DFT results

At the r²SCAN level, tetragonal Mn-Pt-Zn-Ga compound MnPtZnGa (I-4m2) shows a states at Fermi level with spin-orbit coupling of 0.28 per eV per atom. According to r²SCAN, monoclinic calcium gold zinc nitride (Ca2AuZnN) (P21/m) has a states at Fermi level with spin-orbit coupling of 0.34 per eV per atom. According to r²SCAN, orthorhombic Li-Yb-Pd-Sn compound LiYbPd2Sn4 (Amm2) has a states at Fermi level with spin-orbit coupling of 0.82 per eV per atom. At the r²SCAN level, hexagonal La-Pd-Au compound LaPdAu (P-62m) shows a states at Fermi level with spin-orbit coupling of 0.45 per eV per atom.